Simulation summary

Compound, Space group, System, experiment, Functional, Remark, Result
Zr2ZnC, Cmcm, -, -, DFT-r2SCAN, -, mass per unit volume 6.60 g/cm3; signed distance to the hull of all other phases (positive above) 10 meV/atom; DOS at EF 0.37 per eV per atom
rock-salt cobalt(II) oxide, -, -, density = 6.45 g/cm³ (fcc), r2SCAN+U, -, mass per unit volume 6.43 g/cm3
Cs3TlI4, #229, -, -, r2SCAN+rVV10, -, mass per unit volume 5.20 g/cm3; signed distance to the hull of all other phases (positive above) 22 meV/atom; cohesive energy 2.81 eV per atom
"non-crystalline yttrium aluminum silicon lanthanum oxide (Al/(Y+Al+Si+La) = 0.35, Si/(Y+Al+Si+La) = 0.12, La/(Y+Al+Si+La) = 0.1)", -, -, -, a learned potential, -, ρ_mass 4.324 g/cm3; number of atoms per unit volume 74.154 atoms/nm³; mean coordination number (CN) of cations 5.512
Y2Cu2MgS5, #63, -, -, DFT-r2SCAN, -, mass per unit volume 3.93 g/cm3; signed distance to the hull of all other phases (positive above) 26 meV/atom; cohesive energy 4.84 eV per atom
Rb2IrBr2Cl4, I4/mmm, -, -, r2SCAN+rVV10, -, mass per unit volume 4.48 g/cm3
amorphous Ti30Zr28Si26Nb16 oxide, -, -, -, r2SCAN+rVV10, a learned potential made the glass, mass density ρm 3.924 g/cm3; E 88.607 GPa; cation coordination number (mean) 5.304; average nearest-neighbor bond length 1.935 Å; per-atom formation energy -3.195 eV per atom
Li17Zr9N18, #156, -, -, DFT-r2SCAN, -, mass per unit volume 4.36 g/cm3; signed distance to the hull of all other phases (positive above) 32 meV/atom; cohesive energy 5.02 eV per atom; DOS at EF 0.20 per eV per atom
Ti6TlSb, Amm2, no spin, -, DFT-r2SCAN, -, mass per unit volume 7.11 g/cm3; cohesive energy 4.33 eV per atom; DOS at EF 0.713 per eV per atom
YSc4Mg, #123, -, -, DFT-r2SCAN, -, mass per unit volume 3.13 g/cm3
half-Heusler TiPtGe, #216, -, -, DFT-r2SCAN, -, mass per unit volume 9.96 g/cm3; signed distance to the hull of all other phases (positive above) -232 meV/atom; cohesive energy 5.72 eV per atom
ZnAl5, #123, -, -, vdW-DF3-opt2, -, mass per unit volume 3.43 g/cm3; signed distance to the hull of all other phases (positive above) 5 meV/atom; DOS at EF 0.38 per eV per atom
Ba6Se3Te2S, #12, -, -, DFT-HSE06, -, mass per unit volume 4.872 g/cm3; average nearest-neighbour interatomic distance 3.294 Å; a-axis lattice constant 15.04 Å; lattice parameter b 6.765 Å; c-axis length 9.522 Å; angle β between the conventional lattice vectors a and c 108.5 °
Bi2O3, P-421c, -, "density = 9.14 g/cm³ (β, tetragonal); Bi2O3 (P21/c): cohesive energy = 3.61 eV per atom (heats of formation)", r2SCAN+rVV10, -, mass per unit volume 9.25 g/cm3; signed distance to the hull of all other phases (positive above) 13 meV/atom; cohesive energy 4.06 eV per atom
LaYPt4Ga4, #99, 1/1 superlattice, -, DFT-r2SCAN, -, mass per unit volume 11.35 g/cm3; average nearest-neighbour interatomic distance 2.639 Å; a-axis lattice constant 4.202 Å; c-axis length 10.66 Å; mean La–neighbor distance (16 nearest neighbors) 3.331 Å; mean Y–neighbor distance (16 nearest neighbors) 3.283 Å
Nb3W2, #12, -, -, DFT-r2SCAN, doubtful: two programs disagree under PBEsol, mass per unit volume 12.63 g/cm3
Ti2N2Se, #164, -, -, DFT-r2SCAN, -, mass per unit volume 5.245 g/cm3; average nearest-neighbour interatomic distance 2.162 Å; a-axis lattice constant 3.413 Å; c-axis length 6.362 Å; ⟨d⟩ from the Ti site to its 4 NNs 2.008 Å
Cs3AlBi2, #12, -, -, r2SCAN+rVV10, -, mass per unit volume 4.93 g/cm3; signed distance to the hull of all other phases (positive above) 13 meV/atom; cohesive energy 2.36 eV per atom
"non-crystalline AlSiON (32.6 at.% Al, 10.9 at.% Si, 28.3 at.% O and 28.3 at.% N)", -, -, -, r2SCAN+rVV10, a learned potential made the glass, dens. 3.11 g/cm3
Li5Fe4Co2As6, #25, -, -, DFT-r2SCAN, -, mass per unit volume 4.70 g/cm3; signed distance to the hull of all other phases (positive above) 111 meV/atom; cohesive energy 3.49 eV per atom
Mg3W4O16, #2, -, -, r2SCAN+U, -, mass per unit volume 6.49 g/cm3; signed distance to the hull of all other phases (positive above) 119 meV/atom
perovskite lanthanum scandate, -, -, "density = 5.786 g/cm³ (perovskite, from unit-cell volume)", r2SCAN+rVV10, -, mass per unit volume 5.83 g/cm3; signed distance to the hull of all other phases (positive above) -72 meV/atom; cohesive energy 7.28 eV per atom
AgSbTe3, C2, -, -, r2SCAN+rVV10, -, mass per unit volume 6.70 g/cm3; signed distance to the hull of all other phases (positive above) 13 meV/atom; cohesive energy 2.77 eV per atom
VWZn, #156, -, -, DFT-r2SCAN, -, mass per unit volume 11.55 g/cm3; average nearest-neighbour interatomic distance 2.568 Å; a-axis lattice constant 4.404 Å; c-axis length 2.568 Å; ⟨d⟩ from the Zn site to its 14 NNs 2.829 Å